Simulation summary

* orthorhombic GaIn2N3 in Imm2: PET-OMat-S (machine-learned potential) cell volume V (Z = 2) 174.4 Å³, volume per atom 14.54 Å³
* orthorhombic SbTe3 in Cmcm: r2SCAN+D4 cell volume V 501.9 Å³, number of formula units Z 4
* rhombohedral Ca4Al15 in R-3m: r2SCAN meta-GGA cell volume V (hexagonal axes) 1126 Å³, number of formula units Z 3
* orthorhombic RuCo2Cu4Au2 in Immm: DFT (PBEsol) cell volume V 230.6 Å³, number of formula units Z 2
* Zn2Te3O8 in C2/c: DFT (PBEsol) cell volume V (Z = 4) 754.6 Å³
* BaSrPb in Pnma: r2SCAN+rVV10 cell volume V 497.9 Å³, number of formula units Z 4
* tetragonal PtPdSb4 in P4/mmm: r2SCAN meta-GGA cell volume V (Z = 1) 143.4 Å³
* monoclinic ordered Mg0.25Cd0.75Se0.25Te0.5S0.25 in Pm: HSE06 hybrid DFT cell volume V 244.6 Å³, number of atoms in the cell 8
* ZnPd3 in I4/mmm: r2SCAN+SOC cell volume V (Z = 2) 116.3 Å³
* Mo2AlC MAX phase: r2SCAN+SOC cell volume V 105.6 Å³, number of formula units Z 2
* rhombohedral AlB4N4P in R3m: GFN1-xTB (tight binding) cell volume V (hexagonal axes) 246.2 Å³, number of atoms in the cell 30
* orthorhombic Ta2W3N5 in Amm2: PET-OMat-S (machine-learned potential) cell volume V (Z = 2) 212.2 Å³
* rhombohedral Ca2SeTe in R-3m: r2SCAN meta-GGA cell volume V (hexagonal axes) 351.8 Å³, number of formula units Z 3
* monoclinic Rb2TeS4 in C2/m: HSE06 hybrid DFT cell volume V (Z = 2) 428.4 Å³
* orthorhombic KNa2As in Pmmn: HSE06 hybrid DFT cell volume V 239.8 Å³, number of atoms in the cell 8
* tetragonal Th2Zn in I4/mcm: r2SCAN meta-GGA cell volume V (12 atoms) 322.9 Å³
* orthorhombic K2SICl3Br2 in Fmm2: MACE-MPA-0+D3(BJ) (machine-learned potential) cell volume V (Z = 4) 1082 Å³
* LiYSiO4 in Pna21: r2SCAN meta-GGA cell volume V 334.9 Å³, number of atoms in the cell 28
* orthorhombic Pb2ZrSnO6 in Pmm2: DFT-LDA cell volume V (Z = 1) 137.5 Å³, volume per atom 13.75 Å³
* orthorhombic ordered MgS0.5Se0.5 in Pmmn: DFT (PBEsol) cell volume V 150.2 Å³, number of atoms in the cell 8
* monoclinic Zr2TaNbSi4 in P2/m: DFT (PBEsol) cell volume V 141.9 Å³, number of formula units Z 1
* tetragonal Mo2Al3 in I4/mmm: HISS cell volume V (Z = 2) 150.8 Å³
* tetragonal BaAuAgGe2 in I-4m2: SCAN+rVV10 cell volume V 220.8 Å³, number of atoms in the cell 10
* cubic Re3Si in Fm-3m: r2SCAN meta-GGA cell volume V (Z = 4) 224.4 Å³
* cubic ScAuSi in F-43m: PET-OMAD-S (machine-learned potential) cell volume V (Z = 4) 229.3 Å³, volume per atom 19.11 Å³
* Sc5GeS4 in I4/m: r2SCAN meta-GGA cell volume V 367.5 Å³, number of atoms in the cell 20
* KCH3 in P63mc: r2SCAN meta-GGA cell volume V (Z = 2) 125.9 Å³
* BaNiSi in Cmce: r2SCAN meta-GGA cell volume V 583.4 Å³, number of formula units Z 8
* NaCl-type SnS: BLYP cell volume V (8 atoms) 218.9 Å³
* Sc2Co5IrB4 in Cmmm: PET-OMat-S (machine-learned potential) cell volume V 258.0 Å³, number of formula units Z 2, volume per atom 10.75 Å³
* triclinic MnVOF5 in P1: r2SCAN+U cell volume V (Z = 1) 97.84 Å³
* hexagonal InGaO3 in P63/mmc: SevenNet-l3i5 (machine-learned potential) cell volume V 119.9 Å³, number of formula units Z 2